First-principles data

With r2SCAN+rVV10, we obtain for NaTlAu2Te2 (space group P-3m1, trigonal) an energy above the ground-state hull of 23 meV atom⁻¹, an E_coh per atom of 3.06 eV per atom, an electronic density of states at the Fermi level N(EF) of 0.03 per eV per atom, a bare Sommerfeld coefficient of 0.48 mJ/(mol K²), a ρ of 8.83 g/cm³ and a formation energy with SOC of -0.342 eV per atom.
With DFT-r2SCAN, we obtain for MgTa2B6 (space group P6/mmm, hexagonal) an energy above the ground-state hull of 55 meV atom⁻¹, an E_coh per atom of 6.69 eV per atom, an electronic density of states at the Fermi level N(EF) of 0.15 per eV per atom, a bare Sommerfeld coefficient of 3.15 mJ/(mol K²), a ρ of 9.17 g/cm³ and a formation energy with SOC of -0.604 eV per atom.